{"formula": "YZr2Sn", "sg": "Cmcm", "xc": "r²SCAN+rVV10", "mean atomic volume [Å³ per atom]": 25.5}
{"formula": "Ca₂Ga₂O₂Se₃", "sg": "No. 164", "xc": "r²SCAN+rVV10", "E_form [eV/atom]": -1.89}
{"formula": "copper monoxide (CuO)", "sg": "No. 2", "case": "(0 0 1) facet", "lab value": "CuO (C2/c): work function = 5.34 eV (photoelectric threshold of semiconductor, surface possibly not fully clean)", "xc": "r²SCAN+U+rVV10", "workfunction [eV]": 6.19}
{"formula": "MgRh5In4", "sg": "P4/mmm", "xc": "DFT (r2SCAN)", "Im ε_inter at ħω = 3 eV": 10, "Im ε_inter at ħω = 5 eV": 10}
{"formula": "BiInO3", "sg": "Pnma", "case": "Bi 4f7/2 core level", "xc": "hybrid DFT (HSE06)", "EB measured from E_VBM [eV]": 155.62}
{"formula": "BaIr₂GeAs", "sg": "No. 107", "xc": "DFT (r2SCAN)", "per-atom electron population of the occupied Ge(4p) states": 3.1, "band center ε_4p − EF of occupied Ge states [eV]": -3.76, "per-atom electron population of the occupied As(4s) states": 1.7, "band center ε_4s − EF of occupied As states [eV]": -12.22, "per-atom electron population of the occupied As(4p) states": 3.7, "band center ε_4p − EF of occupied As states [eV]": -4.80}
{"formula": "ZrRh₆Au₂", "sg": "No. 71", "xc": "PET-MAD-S 1.6 (machine-learned potential)", "remark": "without LO-TO splitting", "top zone-centre optical mode [cm^-1]": 230}
{"formula": "Cs₂KLuAs₂", "sg": "No. 72", "xc": "r²SCAN+rVV10", "valence-band separation Ev1 − Ev2 [eV]": 0.24}
{"formula": "Mg₆ZnIn", "sg": "No. 187", "xc": "DFT (r2SCAN)", "number of electrons per f.u. not assigned to any atom": 0.17}
{"formula": "Mn₂VCl₆", "sg": "No. 12", "xc": "r²SCAN+U+rVV10", "mdh* [m_0]": 7.3, "valence band effective density of states Nv at room temperature [cm^-3]": 4.9e+20, "ΔE to next VB (same spin) [eV]": 0.11}
{"formula": "Pt4Au5", "sg": "I4/mmm", "xc": "DFT (r2SCAN)", "R at λ = 450 nm [%]": 58, "R at λ = 550 nm [%]": 63, "R at λ = 633 nm [%]": 66, "R at λ = 650 nm [%]": 66}
{"formula": "KSrP", "sg": "No. 62", "xc": "hybrid DFT (HSE06)", "mean atomic volume [Å³ per atom]": 32.0}
{"formula": "HfZr₂Ni₄As₄", "sg": "No. 6", "xc": "DFT (r2SCAN)", "bulk modulus K [GPa]": 146}
{"formula": "Ba₃TeS₂", "sg": "No. 71", "xc": "r²SCAN+rVV10", "electron m* (∥ b) [m_0]": 0.35, "electron effective mass along a [m_0]": 0.49, "electron effective mass along c [m_0]": 0.54}
{"formula": "LaGaWO₆", "sg": "No. 14", "xc": "DFT (r2SCAN)", "net spin moment [Bohr magnetons per atom]": 0.00}
{"formula": "ZrNbAl₆", "sg": "No. 123", "xc": "DFT (r2SCAN)", "E_form [eV/atom]": -0.48}